Simulation summary

tetragonal intermetallic TiMnPd6Zn8 (I4/mmm); BEEF-vdW (remark: doubtful; another spin order may be lower); magnetic moment 2.60 μB per formula unit
triclinic Li3Sc3Mo4S14 (lithium scandium molybdenum sulfide) (P1); r2SCAN meta-GGA; magnetic moment 0.00 μB per formula unit
B2 YAu (Pm-3m); DFT (PBE); magnetic moment 0.00 μB per formula unit
trigonal InGa3O6 (indium gallium oxide) (P-3m1); r2SCAN meta-GGA; magnetic moment 0.00 μB per formula unit
hexagonal intermetallic UPd2Sn3 (P6/mmm); r2SCAN meta-GGA (remark: not the ground state); magnetic moment 3.18 μB per formula unit
triclinic Na2BiS2 (sodium bismuth sulfide) (P-1); r2SCAN+rVV10; magnetic moment 0.00 μB per formula unit
In24Sn5 (I4/m); r2SCAN meta-GGA; magnetic moment 0.00 μB per formula unit
trigonal Bi2Sn2Se5 (bismuth tin selenide) (P-3m1); HSE06+D3; magnetic moment 0.00 μB per formula unit
orthorhombic intermetallic Fe2CoNi5 (Pmmm); DFT-LDA (remark: another spin order may be lower); magnetic moment 10.05 μB per formula unit
MnFeSn2 (P4/mmm); DFT-LDA (remark: not the ground state); magnetic moment 3.68 μB per formula unit
tetragonal intermetallic CaScBi (I4/mmm); r2SCAN+rVV10 (remark: the magnetic order is undecided); magnetic moment 0.8 μB per formula unit
orthorhombic Ac2MgSiO6 (Cmc21); r2SCAN meta-GGA; magnetic moment 0.00 μB per formula unit
monoclinic intermetallic La2NiAu (P21/m); r2SCAN meta-GGA; magnetic moment 0.00 μB per formula unit
rhombohedral intermetallic Li4Ga2Al (R-3m); r2SCAN meta-GGA; magnetic moment 0.00 μB per formula unit
cubic Ga3AlP4 (gallium aluminum phosphide) (P-43m); r2SCAN+rVV10; magnetic moment 0.00 μB per formula unit
cubic intermetallic Sr2AgCd (Fm-3m); r2SCAN meta-GGA; magnetic moment 0.00 μB per formula unit
monoclinic ZrCrNb2C4 (zirconium chromium niobium carbide) (C2/m); r2SCAN meta-GGA (remark: another spin order may be lower); magnetic moment 2.23 μB per formula unit
orthorhombic intermetallic MgNiGa (Imma); r2SCAN meta-GGA; magnetic moment 0.00 μB per formula unit
monoclinic intermetallic Ba3SrZn (P21/m); r2SCAN meta-GGA; magnetic moment 0.00 μB per formula unit
orthorhombic PbClF (Pnma); HSE06 hybrid DFT; magnetic moment 0.00 μB per formula unit
tetragonal BaRuGe4 (barium ruthenium germanide) (I4/mcm); r2SCAN meta-GGA; magnetic moment 0.00 μB per formula unit
orthorhombic ZnBe2MoN4 (zinc beryllium molybdenum nitride) (Pmn21); r2SCAN+rVV10; magnetic moment 0.00 μB per formula unit
cubic Sc2N (scandium nitride) (Fd-3m); r2SCAN meta-GGA; magnetic moment 0.00 μB per formula unit
enargite-type Cu3PSe4; r2SCAN+D3; magnetic moment 0.00 μB per formula unit
Ni3Pd3SiAs2 (P-62m); r2SCAN meta-GGA; magnetic moment 0.00 μB per formula unit
triclinic KSb2F11 (P-1); r2SCAN meta-GGA; magnetic moment 0.00 μB per formula unit
monoclinic VP4 (vanadium phosphide) (C2/c); r2SCAN meta-GGA; magnetic moment 0.00 μB per formula unit
monoclinic intermetallic FeCoPtNi (P2/m); r2SCAN meta-GGA (remark: another spin order may be lower); magnetic moment 5.89 μB per formula unit
Ni5Be3GeSi (R3m); r2SCAN meta-GGA; magnetic moment 0.00 μB per formula unit
Al4CrO5(OH)5 (Cm); r2SCAN meta-GGA; magnetic moment 0.00 μB per formula unit
monoclinic SrSc2O2 (strontium scandium oxide) (C2/m); r2SCAN meta-GGA; magnetic moment 0.00 μB per formula unit
hexagonal intermetallic HfRhIn (P-62m); r2SCAN meta-GGA; magnetic moment 0.08 μB per formula unit